Computed values

r2SCAN+rVV10 shifted to the HSE06 gap run on AuSe4S2Cl2 (P-1, No. 2) finished: calculated onset energy in excess of the band gap Eg = 0.12 eV, threshold energy for direct absorption of 10 per micrometer = 1.17 eV, theoretical maximum power conversion efficiency of a 0.5 μm thick solar cell from direct absorption = 20.9 %
r2SCAN shifted to the HSE06 gap run on BiRhTeO6 (P-31c, No. 163) finished: calculated onset energy in excess of the band gap Eg = 0.15 eV, threshold energy for direct absorption of 10 per micrometer = 3.89 eV, direct optical absorption coefficient α at λ = 589 nm = 0.00 per μm, theoretical maximum power conversion efficiency of a 0.5 μm thick solar cell from direct absorption = 7.5 %
r2SCAN+rVV10 shifted to the HSE06 gap run on Rb2Cd2Te2Se (C2/m, No. 12) finished: calculated onset energy in excess of the band gap Eg = 0.13 eV, threshold energy for direct absorption of 10 per micrometer = 2.95 eV, direct optical absorption coefficient α at λ = 589 nm = 0.00 per μm, theoretical maximum power conversion efficiency of a 0.5 μm thick solar cell from direct absorption = 15.5 %
r2SCAN+U shifted to the HSE06 gap run on Ba2VO4 (P21/c, No. 14) finished: calculated onset energy in excess of the band gap Eg = 0.03 eV, threshold energy for direct absorption of 10 per micrometer = 5.84 eV, direct optical absorption coefficient α at λ = 589 nm = 0.00 per μm, theoretical maximum power conversion efficiency of a 0.5 μm thick solar cell from direct absorption = 4.5 %
r2SCAN+rVV10 shifted to the HSE06 gap run on K4N2Br3 (C2/c) finished: calculated onset energy in excess of the band gap Eg = 0.03 eV, threshold energy for direct absorption of 10 per micrometer = 6.52 eV, direct optical absorption coefficient α at λ = 589 nm = 0.24 per μm, theoretical maximum power conversion efficiency of a 0.5 μm thick solar cell from direct absorption = 4.5 %
r2SCAN+U+rVV10 shifted to the HSE06 gap run on Tl2VI4Br2 (C2/m, No. 12) finished: calculated onset energy in excess of the band gap Eg = 0.09 eV, threshold energy for direct absorption of 10 per micrometer = 1.32 eV, theoretical maximum power conversion efficiency of a 0.5 μm thick solar cell from direct absorption = 29.8 %
r2SCAN+U shifted to the HSE06 gap run on ZnCoO(PO4) (P-1) finished: calculated onset energy in excess of the band gap Eg = 0.10 eV, threshold energy for direct absorption of 10 per micrometer = 2.90 eV, direct optical absorption coefficient α at λ = 589 nm = 0.00 per μm, theoretical maximum power conversion efficiency of a 0.5 μm thick solar cell from direct absorption = 7.6 %
r2SCAN+rVV10 shifted to the HSE06 gap run on Cs2CaMgP2 (P-4m2) finished: calculated onset energy in excess of the band gap Eg = 0.36 eV, threshold energy for direct absorption of 10 per micrometer = 3.15 eV, direct optical absorption coefficient α at λ = 589 nm = 0.00 per μm, theoretical maximum power conversion efficiency of a 0.5 μm thick solar cell from direct absorption = 10.9 %